{"compound": "A15 trichromium silicide", "method": "r²SCAN", "binding energy per atom relative to free atoms [eV per atom]": 3.93}